Simulation summary

SrFeN (space group P4/nmm) was studied in GGA-PBEsol, where its elastic constant C13 equals 41.39 GPa, its elastic constant C33 equals 147.3 GPa, its elastic constant C44 equals 9.00 GPa, its largest spin moment on one atom equals 2.422 μB and its Poisson's ratio (Hill average) equals 0.349. Within GGA-PBEsol, GaAlB2N4 (space group R3m) is found to have an elastic constant C13 of 108.0 GPa, an elastic constant C33 of 678.2 GPa, an elastic constant C44 of 114.8 GPa, a Poisson's ratio (Hill average) of 0.272, a Vickers hardness (empirical estimate) of 20.45 GPa and a longitudinal speed of sound in a polycrystal of 9.996 km/s. lithium aluminum disulfide (space group I-42d) was studied in HSE06, where its elastic constant C13 equals 42.83 GPa, its elastic constant C33 equals 68.51 GPa, its elastic constant C44 equals 37.83 GPa, its Poisson's ratio (Hill average) equals 0.286, its longitudinal speed of sound in a polycrystal equals 6.301 km/s and its transverse speed of sound in a polycrystal equals 3.451 km/s. Within GFN1-xTB (tight binding), SnSi5C6 (space group P-4m2) is found to have an elastic constant C13 of 135.1 GPa, an elastic constant C33 of 302.8 GPa, an elastic constant C44 of 147.0 GPa, a Poisson's ratio (Hill average) of 0.243, a Vickers hardness (empirical estimate) of 18.52 GPa and a longitudinal speed of sound in a polycrystal of 9.555 km/s. V2CGe (space group R3m) was studied in GGA-PBEsol, where its elastic constant C13 equals 145.9 GPa, its elastic constant C33 equals 330.5 GPa, its elastic constant C44 equals 153.5 GPa, its Drude plasma energy (mean over directions) equals 4.323 eV, its Drude plasma energy (in the basal plane) equals 4.685 eV and its Drude plasma energy (along c) equals 3.487 eV. MgCd2HgTe4 (space group P3m1) was studied in GGA-PBEsol, where its elastic constant C13 equals 26.80 GPa, its elastic constant C33 equals 66.37 GPa, its elastic constant C44 equals 10.66 GPa, its Poisson's ratio (Hill average) equals 0.354, its longitudinal speed of sound in a polycrystal equals 3.123 km/s and its transverse speed of sound in a polycrystal equals 1.485 km/s. Co4Ni2Cu (space group P3m1) was studied in r²SCAN, where its elastic constant C13 equals 109.0 GPa, its elastic constant C33 equals 380.0 GPa, its elastic constant C44 equals 68.07 GPa, its largest spin moment on one atom equals 1.986 μB and its Poisson's ratio (Hill average) equals 0.307. Within GGA-PBEsol, LuZnPO (space group R-3m) is found to have an elastic constant C13 of 61.20 GPa, an elastic constant C33 of 203.7 GPa, an elastic constant C44 of 58.35 GPa, a Poisson's ratio (Hill average) of 0.268, a longitudinal speed of sound in a polycrystal of 5.041 km/s and a transverse speed of sound in a polycrystal of 2.837 km/s.